DFT results

Rb5TlCl6 (C2/m) by r2SCAN+rVV10 → entropy of lattice vibrations at 50 K 119 J/(mol K), entropy of lattice vibrations at 100 K 269 J/(mol K), entropy of lattice vibrations at 200 K 458 J/(mol K), entropy of lattice vibrations at 298 K 575 J/(mol K), entropy of lattice vibrations at 600 K 781 J/(mol K), entropy of lattice vibrations at 1000 K 934 J/(mol K)
SrY6OsBr12 (#148) by r2SCAN+rVV10 → energy above the hull (EAH) 1 meV/atom, atomisation energy per atom 4.59 eV/atom, DOS at the Fermi level 0.22 per eV per atom, unenhanced Sommerfeld coefficient γ 10.4 mJ/(mol K²), ρ 4.61 g/cc, formation energy per atom including spin-orbit coupling -1.872 eV/atom
Pd3Au4Zn2 (C2/m) by DFT-r2SCAN → energy above the hull (EAH) 97 meV/atom, atomisation energy per atom 3.44 eV/atom, DOS at the Fermi level 0.30 per eV per atom, unenhanced Sommerfeld coefficient γ 6.39 mJ/(mol K²), ρ 13.96 g/cc, formation energy per atom including spin-orbit coupling -0.225 eV/atom
Ti4NbPt5 (P4/mmm) by DFT-r2SCAN → energy above the hull (EAH) 14 meV/atom, atomisation energy per atom 6.29 eV/atom, DOS at the Fermi level 0.60 per eV per atom, unenhanced Sommerfeld coefficient γ 14.2 mJ/(mol K²), ρ 13.48 g/cc, formation energy per atom including spin-orbit coupling -0.925 eV/atom
Sr4CaS5 (I4/mmm) by r2SCAN+rVV10 → entropy of lattice vibrations at 50 K 26 J/(mol K), entropy of lattice vibrations at 100 K 102 J/(mol K), entropy of lattice vibrations at 200 K 234 J/(mol K), entropy of lattice vibrations at 298 K 325 J/(mol K), entropy of lattice vibrations at 600 K 494 J/(mol K), entropy of lattice vibrations at 1000 K 620 J/(mol K)
Y5Si4 (#14) by DFT-r2SCAN → molar heat capacity at constant volume at 50 K 55.8 J/(mol K), molar heat capacity at constant volume at 100 K 133.2 J/(mol K), molar heat capacity at constant volume at 200 K 192.6 J/(mol K), molar heat capacity at constant volume at 298 K 208.8 J/(mol K), molar heat capacity at constant volume at 600 K 220.5 J/(mol K), molar heat capacity at constant volume at 1000 K 223.2 J/(mol K)
HfZr3N (#8) by DFT-r2SCAN → energy above the hull (EAH) 45 meV/atom, atomisation energy per atom 6.44 eV/atom, DOS at the Fermi level 0.41 per eV per atom, unenhanced Sommerfeld coefficient γ 4.80 mJ/(mol K²), ρ 8.00 g/cc, formation energy per atom including spin-orbit coupling -0.797 eV/atom
Hf3VN (#221) by PBEsol+DMFT → coefficient of the T-linear term in the electronic heat capacity 14.590 mJ/(mol K²)